First-principles data

With PET-OMat-S+D3(BJ) (machine-learned potential), we obtain for Al5AsSb4 in I-4 (at 0.5 GPa) a V/N of 27.5 Å^3/atom.
Calculations on Sb16Se3 in R-3m with r2SCAN+rVV10 yield a bulk modulus K of 41 GPa.
With DFT-r2SCAN, we obtain for Ti4Cu2N in Fd-3m, No. 227 a mean net atomic charge of Ti from Bader analysis of 1.21 e, a mean net atomic charge of Cu from Bader analysis of -1.46 e and a mean net atomic charge of N from Bader analysis of -1.91 e.
Calculations on monolayer antimonene/Cr(110) with r2SCAN+rVV10 yield a work per unit area to rigidly separate the interface of 1.80 J/m2, an interfacial spacing of 2.39 Å, a work function Φ of the contact of 4.95 eV and a vacuum-level shift ΔE_vac upon sheet adsorption of -0.611 eV.
Calculations on Cr2NiAu in P4/mmm, No. 123 (-1.2% [110] uniaxial strain) with DFT-HSE06 yield a net spin moment of 0.24 μB/atom.
Calculations on La2NiInC in P4/mmm, No. 123 with DFT-r2SCAN yield a formation enthalpy of -0.37 eV/atom.
With optB86b-vdW, we obtain for C4H4Cl2HgN2O in P21/c, No. 14 (pressurized to 3 GPa) a calculated electronic band gap of 2.68 eV.
With r2SCAN+U, we obtain for NiTeO4 in P21/c a calculated Kane energy E_P of the lowest direct interband transition of 0.00 eV, a calculated offset of the absorption edge above E_g of 0.63 eV, an optical birefringence at 589 nm of 0.068 and a real refractive index (589 nm) of 2.31.
With DFT-r2SCAN, we obtain for K2AgRhF6 in Fm-3m, No. 225 an energy above the hull (EAH) of 16 meV atom⁻¹, a cohesive energy E_c of 3.77 eV/atom and a density of 4.21 g/cm3.
Calculations on Ru3Rh7 in C2/m, No. 12 with DFT-r2SCAN yield a net spin moment of 0.00 μB/atom.
With r2SCAN+rVV10, we obtain for PdSBrCl in P-1, No. 2 a mean Bader basin volume V_Bader of Pd of 17.5 Å^3, a mean Bader basin volume V_Bader of S of 19.5 Å^3, a mean Bader basin volume V_Bader of Br of 31.2 Å^3 and a mean Bader basin volume V_Bader of Cl of 25.7 Å^3.
With r2SCAN+rVV10, we obtain for Na2BaAg2Sb2 in R-3m, No. 166 a density of states at the Fermi level with spin-orbit coupling of 0.012 per eV per atom.
Calculations on a bilayer with MoSe2 on top of PtO2 with r2SCAN+rVV10 with HSE06 band edges yield a CBO (top layer − the bottom layer) of 0.806 eV.
With DFT-r2SCAN, we obtain for Nb3AsTe3 in P63/m, No. 176 an unscreened Drude plasma frequency ħω_p of 1.63 eV, a smallest principal value of unscreened ħω_p of 1.25 eV, an energy of the lowest-lying plasmon of 19.18 eV, a fraction of incident sunlight absorbed by an opaque specimen of 55 %, a daylight transmission at 10 nm thickness of 35 % and a hyperbolic window width of 0.00 eV.
Calculations on Sr2CoSe4 in Pc, No. 7 with DFT-r2SCAN yield a net spin moment of 0.11 μB/atom.
With r2SCAN+rVV10 with HSE06 band edges, we obtain for the point defect Si(B) in SnB2O3F2 in P31m, No. 157 (in the growth environment that most promotes this defect) (remark: further charges may be stable) an energy of formation for net charge +1 with the electron chemical potential at the VBM of -1.47 eV, an energy of formation for net charge 0 with the electron chemical potential at the VBM of 3.53 eV and an energy of formation for net charge -1 with the electron chemical potential at the VBM of 7.42 eV.
With DFT-r2SCAN, we obtain for ZrNiAl in P-62c, No. 190 a formation enthalpy of -0.68 eV/atom.
With DFT-r2SCAN, we obtain for double perovskite Ba2YBiO6 a 6p orbital population per Bi atom (occupied states) of 1.1, an occupied Bi 6p band centre relative to the VBM of -3.60 eV, a 2p orbital population per O atom (occupied states) of 5.1 and an occupied O 2p band centre relative to the VBM of -1.43 eV.
Calculations on S vacancy in AgTaS3 in Cmcm (site 8f at 0 0.33 0.57) with DFT-HSE06 (remark: further charges may be stable) yield a (+2/+1) double donor level above the valence band of 0.28 eV, a (+2/+1) double donor level below the conduction band of 0.11 eV, a (+1/0) donor level above the valence band of 0.36 eV and a (+1/0) donor level below the conduction band of 0.03 eV.
Calculations on Ra2CdNpO6 in Fm-3m, No. 225 with r2SCAN+U yield a mean Bader basin volume V_Bader of Ra of 26.6 Å^3, a mean Bader basin volume V_Bader of Cd of 13.7 Å^3, a mean Bader basin volume V_Bader of Np of 13.4 Å^3 and a mean Bader basin volume V_Bader of O of 14.0 Å^3.
Calculations on ordered CeSe0.5S0.5 in R-3m, No. 166 with DFT-HSE06 yield a calculated electronic band gap of 0.00 eV.
With r2SCAN+rVV10, we obtain for KBa2BiI2 in P4/mmm a formation enthalpy of -1.52 eV/atom.
Calculations on MgW2O6 in Pmn21 with r2SCAN+U yield a minimum W–O interatomic distance of 1.86 Å and a minimum Mg–O interatomic distance of 2.03 Å.
With DFT-r2SCAN, we obtain for L10 MnGa in P4/mmm, No. 123 (calculated at 300 K) (remark: metallic, and in good metals electrons carry most of the heat; the lattice part leaves out scattering by electrons, so may be too high) an electronic thermal conductivity at 300 K from the Wiedemann–Franz law (PBEsol) of 37 W/(m·K), a lattice heat conductivity of 15 W/(m·K), a κ_L (isotopically pure) of 16 W/(m·K), a lattice thermal conductivity at a grain size of 100 nm of 12 W/(m·K), a thermal diffusivity of the lattice of 5.5 mm²/s, a constant-volume heat capacity of 2.77 MJ/(m³ K) and a heat-capacity-weighted anharmonic phonon linewidth as a percentage of frequency of 0.96.